Simulation summary

At the r²SCAN level, orthorhombic AgAl<sub>5</sub>PtSr [Imm2] shows a wavelength (dip in reflectance) of 720 nm and a reflectance (dip in reflectance) of 54 %.
At the r²SCAN+rVV10 level, orthorhombic La<sub>2</sub>Se<sub>9</sub>U<sub>2</sub> [Pmma] shows a wavelength (dip in reflectance) of 520 nm and a reflectance (dip in reflectance) of 28 %.
At the r²SCAN+rVV10 level, monoclinic Ag<sub>6</sub>S<sub>2</sub>Te [C2/m] shows a wavelength (dip in reflectance) of 440 nm and a reflectance (dip in reflectance) of 29 %.
According to r²SCAN, YSc [Pmma] has a wavelength (dip in reflectance) of 730 nm and a reflectance (dip in reflectance) of 50 %.
According to r²SCAN, cubic Ga<sub>6</sub>Mg<sub>4</sub>Pt<sub>7</sub> [Im-3m] has a wavelength (dip in reflectance) of 530 nm and a reflectance (dip in reflectance) of 47 %.
At the r²SCAN+rVV10 level, rhombohedral CNb<sub>2</sub>Se<sub>2</sub> [R-3m] shows a wavelength (dip in reflectance) of 530 nm and a reflectance (dip in reflectance) of 35 %.
At the r²SCAN level, V6Zn2C [P-62m] shows a wavelength (dip in reflectance) of 510 nm and a reflectance (dip in reflectance) of 54 %.
At the r²SCAN level, cubic InRu<sub>2</sub>Sn [Fm-3m] shows a wavelength (dip in reflectance) of 460 nm and a reflectance (dip in reflectance) of 38 %.
At the r²SCAN level, tetragonal Co<sub>2</sub>Ga<sub>2</sub>Mn<sub>2</sub>NiRh [P-4m2] shows a wavelength (dip in reflectance) of 460 nm and a reflectance (dip in reflectance) of 46 %.
According to r²SCAN, tetragonal AuGa<sub>6</sub>Y [P4/mmm] has a wavelength (dip in reflectance) of 560 nm and a reflectance (dip in reflectance) of 61 %.
According to r²SCAN, hexagonal NSY<sub>2</sub> [P6<sub>3</sub>/mmc] has a wavelength (dip in reflectance) of 400 nm and a reflectance (dip in reflectance) of 14 %.
According to r²SCAN, tetragonal CaIn<sub>2</sub>Zn<sub>2</sub> [I4/mmm] has a wavelength (dip in reflectance) of 510 nm and a reflectance (dip in reflectance) of 57 %.